DFT results

r2SCAN+rVV10 run on amorphous Zr58Hf27La15 oxide (remark: a learned potential made the glass; this method failed its lab check; its conductivities tend to be low) finished: thermal conductivity (Allen-Feldman, 600 K) = 1.04 W/(m·K)
r2SCAN+D3(BJ) run on CsLuTe2 (#166) finished: harmonic mean of the directional hole effective masses = 0.337 m0
HSE06 hybrid DFT run on SrBi2Ta2O9 (#139) finished: computed minimum vertical gap between the valence and conduction bands = 4.12 eV, computed E_g^SOC = 3.16 eV; vs observed: SrBi2Ta2O9 (Cmc21): band gap = 3.94 eV (photoconductivity)
r2SCAN meta-GGA run on Sc3OsO (Cmcm), 189Os Mössbauer spectrum finished: osmium isomer shift δ_IS (rel. to Ir-189 source) = -1.67 mm/s
r2SCAN meta-GGA run on Ti2ZnN MAX phase (remark: metallic, and in good metals electrons carry most of the heat) finished: electronic contribution to the thermal conductivity at 300 K (Wiedemann–Franz law) = 21 W/(m·K), bulk/shear modulus ratio = 1.49, P-wave velocity V_P = 7.21 km s⁻¹, shear sound velocity = 4.29 km s⁻¹, average elastic wave velocity v_m = 4.75 km s⁻¹, Debye temperature = 601 K, minimum lattice contribution to the thermal conductivity = 1.6 W/(m·K)
HSE06 hybrid DFT run on Cu2HgSnTe3S (Cm) finished: computed minimum vertical gap between the valence and conduction bands = 0.43 eV, computed E_g^SOC = 0.23 eV, computed E_g^dir (with SOC) = 0.30 eV
r2SCAN meta-GGA run on Pd3GaO6 (#65) finished: N_4d(E_F) of Pd in states/(eV·Pd atom) = 0.51, N_4s(E_F) of Ga in states/(eV·Ga atom) = 0.002, N_4p(E_F) of Ga in states/(eV·Ga atom) = 0.082, N_2p(E_F) of O in states/(eV·O atom) = 0.23
r2SCAN+rVV10 run on beta-K2Te2 finished: rms thermal displacement of K atoms parallel to c at 298 K = 0.195 Å, u_rms of K perpendicular to c at 298 K = 0.169 Å, rms thermal displacement of Te atoms parallel to c at 298 K = 0.157 Å, u_rms of Te perpendicular to c at 298 K = 0.175 Å
r2SCAN meta-GGA run on O3-NaRhO2 finished: bulk modulus = 135 GPa
r2SCAN meta-GGA run on NiPdGe (P4/nmm) finished: volume-normalized absorption cross section of a small nanosphere in water (400–700 nm) = 16 μm²/μm³, volume-normalized absorption cross section of a small nanosphere in water (700–1350 nm) = 4.3 μm²/μm³
r2SCAN meta-GGA run on HfZrC (P3m1) finished: N_5d(E_F) of Hf in states/(eV·Hf atom) = 0.60, N_4d(E_F) of Zr in states/(eV·Zr atom) = 0.67, N_2p(E_F) of C in states/(eV·C atom) = 0.12
DFT-LDA run on TiTaCu (P4/nmm) (remark: doubtful: it includes the strain energy of another functional's geometry) finished: formation energy per atom = -0.06 eV per atom
r2SCAN meta-GGA run on Sc2Se3 (#70) finished: thermal pressure coefficient along the a axis at 300 K = 1.7 MPa/K, ∂P_b/∂T at constant strain at 300 K = 1.9 MPa/K, temperature derivative of thermal pressure in the c direction at 300 K = 1.9 MPa/K
r2SCAN+rVV10 and HSE06 run on CuAuF5 (#15) finished: clamped-ion dielectric permittivity ε(∞) = 2.78, vibrational part of the static dielectric constant = 2.49, refr. index = 1.67, optical birefringence = 0.226, reflectance R (hν < E_g) = 0.062, electronic polarizability volume = 8.09 Å³ per formula unit
r2SCAN meta-GGA run on BaSrHfZrO6 (P21) finished: electron Fröhlich coupling constant = 2.53, polaron binding energy for electrons = 175 meV, polaron-renormalized electron effective mass = 1.1 m0, effective LO phonon energy ħω_LO = 67 meV
r2SCAN meta-GGA run on Sr2Cu2ZnO2S2 (#139) finished: electron effective mass m* = 0.24 m0
r2SCAN meta-GGA run on TiFe5Si2 (R-3m) finished: computed band gap E_g = 0.00 eV
r2SCAN meta-GGA run on NbP (#109) finished: TD-DFT optical penetration depth δ_p at λ = 30.4 nm = 9.2 nm, TD-DFT optical penetration depth δ_p at λ = 58.4 nm = 12.7 nm, TD-DFT reflectivity R at λ = 30.4 nm = 2.28 %, TD-DFT reflectivity R at λ = 58.4 nm = 36.7 %
r2SCAN shifted to the HSE06 gap run on LaCrO4Cl (#12) finished: direct absorption edge (α = 1 μm⁻¹) = 3.42 eV, computed absorption onset relative to the band gap = 0.55 eV, direct absorption edge (α = 10 μm⁻¹) = 3.68 eV, α_dir(589 nm) = 0.00 per μm, theoretical maximum power conversion efficiency of a 0.5 μm thick solar cell from direct absorption = 1.8 %
r2SCAN meta-GGA run on Ca2IrO4 (#142) finished: log-log slope of magnetic moment versus volume = 0.20, inverse volume compressibility = 157 GPa
r2SCAN+rVV10 run on BaSi6N8 (#44) finished: magnetic moment per atom = 0.00 Bohr magnetons per atom
DFT (PBEsol) run on Mo2AlC (P63/mmc), on the lattice of Ta2AlC finished: wavenumber of the lowest-lying optical phonon at the Brillouin zone centre (negative if imaginary) = 63.99 cm-1
r2SCAN with the coupling to phonons run on La2Ag5Cd5 (#47) finished: Sommerfeld coefficient γ (r2SCAN, SOC-corrected where applicable) = 22.93 mJ/(mol K²)
r2SCAN+rVV10 run on MgZnSnSe4 (#82) finished: mean Bader atomic volume of magnesium = 6.9 Å3, mean Bader atomic volume of zinc = 14.8 Å3, mean Bader atomic volume of tin = 21.1 Å3, mean Bader atomic volume of selenium = 35.4 Å3
PET-MAD-S 1.6 (machine-learned potential) run on TaNb3V4Al4 (#25), +0.5% equibiaxial strain in (001) finished: strain energy E_s = 0.508 meV/atom, average in-plane stress (σ_xx + σ_yy)/2 (tensile > 0) = 0.993 GPa
r2SCAN+rVV10 run on AgAuTeSe3 (#11) finished: volume-normalized absorption cross section of a small nanosphere in water (400–700 nm) = 14 μm²/μm³, volume-normalized absorption cross section of a small nanosphere in water (700–1350 nm) = 2.8 μm²/μm³
MACE-MPA-0 (machine-learned potential) run on Ag6N2O6SeS (#146) finished: cell volume per atom = 15.5 Å³/atom
HSE06 hybrid DFT run on LuBiO3 (#161) finished: computed minimum vertical gap between the valence and conduction bands = 4.45 eV, computed E_g^SOC = 3.80 eV, computed E_g^dir (with SOC) = 3.93 eV
HSE06 hybrid DFT run on RhRuO4 (#65) finished: computed band gap E_g = 0.00 eV
r2SCAN meta-GGA run on LiGaGeO4 (R-3) (remark: without LO-TO splitting) finished: maximum zone-center phonon frequency (no LO-TO splitting) = 866 cm-1
r2SCAN+rVV10 shifted to the HSE06 gap run on C8H6CdCl2N4 (#63) finished: static index of refraction (electronic only) = 1.83, clamped-ion dielectric permittivity ε(∞) = 3.35, n at 589 nm = 1.88, long-wavelength refractive-index anisotropy = 0.377, optical anisotropy Δn (589 nm) = 0.433, reciprocal dispersive power = 21
r2SCAN meta-GGA run on Ti3AlC (Pm-3m), neutral C vacancy, C-rich finished: formation energy without structural relaxation = 2.58 eV, net moment change = 0.0 μB